Calculated properties

- MgHgCd6S4Se4 (space group Pm): PET-MAD-S 1.6 (machine-learned potential) volume of the conventional unit cell 428.9 Å³, number of formula units Z 1
- TaVSi (space group P-62m): PBEsol volume of the conventional unit cell 129.0 Å³, number of formula units Z 3, volume per atom 14.33 Å³
- RbCu(OH)4 (space group C2/m): r²SCAN+rVV10 volume of the conventional unit cell 215.2 Å³, number of formula units Z 2
- Ti2Si4C5 (space group R-3m): rVV10 volume of the conventional unit cell (hexagonal axes, 33 atoms) 363.8 Å³
- ScHf2NbO8 (space group I-4m2): r2SCAN volume of the conventional unit cell (24 atoms) 308.1 Å³
- MgAg3 (space group Pmmn): r2SCAN volume of the conventional unit cell (8 atoms) 139.4 Å³
- Ta4TiRu7 (space group P3m1): r2SCAN volume of the conventional unit cell 188.2 Å³, number of formula units Z 1
- MnNi8Sb (space group I4_1/a): PBE volume of the conventional unit cell (Z = 4) 475.6 Å³
- lanthanum orthoantimonate (space group I4_1/a): HSE06 volume of the conventional unit cell (Z = 4) 343.2 Å³, volume per atom 14.30 Å³
- IrNi3Sn4 (space group R3m): PET-OMat-S (machine-learned potential) volume of the conventional unit cell (hexagonal axes) 419.8 Å³, number of formula units Z 3
- Sc2SbI2 (space group P-3m1): r2SCAN volume of the conventional unit cell 158.2 Å³, number of formula units Z 1, volume per atom 31.64 Å³
- HfFe2B4 (space group Immm): r2SCAN volume of the conventional unit cell 128.4 Å³, number of formula units Z 2
- zinc metagermanate ilmenite: PET-OMAD-S (machine-learned potential) volume of the conventional unit cell (hexagonal axes, Z = 6) 297.4 Å³
- InSn4Sb7 (space group P-3m1): r²SCAN+rVV10 volume of the conventional unit cell (12 atoms) 341.8 Å³
- Ge2CSi5 (space group I-4): HSE06 volume of the conventional unit cell 281.2 Å³, number of formula units Z 2
- WTi2ZrN4 (space group P2/m): PBEsol volume of the conventional unit cell 80.48 Å³, number of formula units Z 1, volume per atom 10.06 Å³